Formula  Symmetry  Functional  Result
Be2Ge2As3P  C2, #5  DFT-r2SCAN  unit cell volume (16 atoms) 306.6 Å³
Tb2Mg  I4/mmm, #139  DFT-r2SCAN  volume of the unit cell 175.9 Å³; number of formula units Z 2
CuAu-ordered InGaP2  P-4m2, #115  DFT (LDA)  volume of the unit cell 88.83 Å³; number of atoms in the cell 4
VMoF8  P2_1/c, #14  r2SCAN+U+rVV10  unit-cell volume 507.6 Å³; number of formula units Z 4
Pd2AgAl  P4/mmm, #123  SevenNet-l3i5 (machine-learned potential)  cell volume V (4 atoms) 63.27 Å³
ThIrSi2  Cmcm, #63  DFT-r2SCAN  cell volume V (16 atoms) 300.5 Å³
Rb2GeCl3Br  Fmm2, #42  GAM  unit cell volume (Z = 4) 968.2 Å³
Ir3Pt2P2  R-3m, #166  r2SCAN+rVV10  unit cell volume (hexagonal axes) 620.3 Å³; number of atoms in the cell 42
NaAuO  P4/mmm, #123  DFT-PBE  unit cell volume (3 atoms) 49.34 Å³
Ga2Al6As6BiSb  Cm, #8  DFT-r2SCAN  volume of the conventional unit cell (Z = 2) 790.2 Å³; volume per atom 24.69 Å³
CsSr2Cl5  Immm, #71  r2SCAN+rVV10  volume of the conventional unit cell 490.4 Å³; number of formula units Z 2; volume per atom 30.65 Å³
Ba2Zn2Se3S  Pm  DFT-PBEsol  conventional cell volume 266.2 Å³; number of formula units Z 1; volume per atom 33.28 Å³
Sc5Ag4Zn  P4/mmm, #123  HSEsol  cell volume (10 atoms) 192.8 Å³
Sc2CoGa  P4/mmm, #123  DFT-r2SCAN  unit cell volume (4 atoms) 69.08 Å³; volume per atom 17.27 Å³
KPdF6  R-3m, #166  DFT-r2SCAN  volume of the unit cell (hexagonal axes) 342.4 Å³; number of formula units Z 3
LaRu  Pm-3m, #221  rev-vdW-DF2  volume of the conventional unit cell 44.15 Å³; number of atoms in the cell 2; volume per atom 22.07 Å³
Na2CaSiO4  I-4  DFT-r2SCAN  unit cell volume 226.6 Å³; number of formula units Z 2
ScCo4Sb2  P4_2/mnm, #136  DFT-r2SCAN  volume of the conventional unit cell (Z = 2) 219.2 Å³
NbW  Pm, #6  DFT (LDA)  cell volume V (6 atoms) 97.31 Å³
CaSnN2  R-3m  DFT-PBEsol  volume of the unit cell (hexagonal axes) 155.9 Å³; number of formula units Z 3
LaY  P-6m2  DFT (LDA)  unit cell volume (Z = 1) 62.83 Å³
NbO2  I4_1/amd, #141  WC  unit-cell volume (Z = 4) 140.2 Å³
CrSi  P2_13, #198  DFT-r2SCAN  conventional cell volume 98.16 Å³; number of formula units Z 4
SnGe  C2/m, #12  PET-OMAD-S (machine-learned potential)  cell volume (16 atoms) 455.4 Å³
As2Se3  C2/m, #12  HSE06+D3  unit cell volume 445.6 Å³; number of atoms in the cell 20
Sc2Ti2O7  C2/m, #12  DFT-HSE06  cell volume (Z = 2) 286.7 Å³
MgSn3N4  I4/mmm, #139  N12  volume of the unit cell 200.0 Å³; number of formula units Z 2
TiVCr2N4  Pmmm, #47  DFT-r2SCAN  cell volume 73.70 Å³; number of formula units Z 1
Ta4As3  I-43d, #220  DFT-r2SCAN  volume of the conventional unit cell (28 atoms) 477.7 Å³
orthorhombic Mo2NiB2  -  DFT-r2SCAN  volume of the unit cell 102.1 Å³; number of formula units Z 2
Pb8SeS5Te2  Fmm2, #42  PET-OMat-S (machine-learned potential)  volume of the conventional unit cell 1920 Å³; number of formula units Z 4
RuRhNi2  I-4m2  DFT-PBEsol  volume of the unit cell 95.34 Å³; number of formula units Z 2